Computed values

Calculations on osmium-189 Mössbauer spectra of monoclinic thallium uranium osmium oxide (Tl2U3OsO12) (Cm, #8) with r2SCAN yield an isomer shift against a source of ¹⁸⁹Ir (Os) of -0.28 mm/s.

Calculations on osmium-189 Mössbauer spectra of orthorhombic OsI2F2 (Cmmm, #65) with r2SCAN+rVV10 yield an isomer shift against a source of ¹⁸⁹Ir (Os) of 0.58 mm/s.